Calculated properties

Task: estimate the r2SCAN+rVV10 result for Hg1 Pt2 Sc2 in Pmmn, No. 59.
Answer: ρ_calc 11.70 g/cm³, energy relative to competing phases 49 meV per atom, crystal binding energy relative to isolated atoms 5.28 eV/atom and electronic DOS g(EF) 0.60 per eV per atom

Q: What does r²SCAN give for omeiite (OsAs2) in Pnnm, No. 58?
A: The calculated lowest direct band-gap energy E_dir is 1.083 eV.

Task: estimate the PBE result for C2 Mo1 Ta1 V1 in R3m, No. 160.
Answer: N(E) within ~0.2 eV of EF 0.619 states/eV per atom

Q: What does r2SCAN+rVV10 give for KYTe2 in R-3m?
A: The ρ_calc is 4.55 g/cm³ and the crystal binding energy relative to isolated atoms is 4.23 eV/atom.

Q: What does r²SCAN give for Ca4 H12 Li1 Rh3 in Im-3m, No. 229?
A: The minimum over directions of the r2SCAN phonon-limited resistivity ρ at 300 K is 7.25 micro-ohm cm, the r2SCAN electrical resistivity anisotropy ratio (max/min) is 1, the phonon contribution to the resistivity at 77 K (Ziman formula, r2SCAN meta-GGA) is 0.55 micro-ohm cm, the phonon-limited temperature coefficient of resistivity α (300 K) is 0.618 % per K, the Drude relaxation time at 300 K (r2SCAN) is 34.0 fs and the r2SCAN plasma frequency is 4.46 eV.

Task: estimate the r²SCAN result for the (112) surface of AcPdAlSi2 in I4mm.
Answer: E_surf 1.04 J/m2

Task: estimate the HSE06@PBE result for In2AlN3 in P3m1.
Answer: calculated lowest direct band-gap energy E_dir 1.324 eV

Task: estimate the r²SCAN result for F7 K3 Th1 in P4/mbm, No. 127.
Answer: ρ_calc 3.92 g/cm³, energy relative to competing phases 187 meV per atom and crystal binding energy relative to isolated atoms 4.86 eV/atom